First-principles data

crystal & symmetry & system & functional & remark & result \\
\hline
YPd₂Bi & P4/mmm & P4/mmm-ordered, unlike-pair fraction 33% & DFT-LDA & doubtful & density of states within about 0.4 eV of the Fermi level 0.534 states/eV per atom \\
AlNbO₄ & P2/c & - & DFT-LDA & - & volume 10 Å³/atom \\
Ba₆Zn₆ZrS₁₄ & I4/mcm & at a temperature of 300 K & r2SCAN+rVV10 & - & lattice thermal conductivity (a) 0.88 W/(m K); lattice thermal conductivity (b) 0.88 W/(m K); lattice thermal conductivity (c) 1.7 W/(m K) \\
Nd₂Ti₂O₅S₂ & I4/mmm & - & r2SCAN with spin–orbit coupling & The undoped crystal's own electrons and holes change the coefficient by 10 μV/K or more up to 10¹⁸ per cm³ at 900 K, and the second set's often at heavier doping and lower temperature too. Those values hang on the gap, and on giving electrons and holes the same relaxation time. r2SCAN usually makes a gap too narrow. In the DFT code and without spin-orbit coupling, HSE06 gives these bands a gap of 2.02 eV & undoped Seebeck coefficient with scattering by density of states (600 K) 345 μV/K; undoped Seebeck coefficient with scattering by density of states (900 K) 75 μV/K \\
BaCaPd10 & Pmmm & - & r2SCAN meta-GGA & - & reflectance (450 nm) 56 %; reflectance (550 nm) 58 %; reflectance (633 nm) 62 %; reflectance (650 nm) 62 % \\
Ca4Pd3Ag & P4/mmm & - & r2SCAN meta-GGA & - & colour CIELAB (L*) 87; colour CIELAB (a*) 2; colour CIELAB (b*) 17; colour CIELAB (C*) 18 \\
BeSc2S4 & Fd-3m & temperature: 300, grain: 20 & Boltzmann equation in PET-MAD, on a structure that the potential relaxed and DFT didn't & - & share of the lattice thermal conductivity that is tunnelling between modes at 300 K by the Boltzmann equation in a learned potential 2.44 %; share of the heat-carrying phonons' scattering that is by four-phonon collisions at 300 K by the Boltzmann equation in a learned potential 4.8 %; free path beyond which half of the heat is carried at 300 K by the Boltzmann equation in a learned potential 55.4 nm; lattice thermal conductivity along a at 300 K by the Boltzmann equation in a learned potential 12.21 W/(m K); lattice thermal conductivity along b at 300 K by the Boltzmann equation in a learned potential 12.21 W/(m K); lattice thermal conductivity along c at 300 K by the Boltzmann equation in a learned potential 12.21 W/(m K) \\
ordered Hf₀.₅Ti₀.₅Si & Amm2 & - & HSE06 hybrid DFT & - & formation energy -0.8 eV/atom \\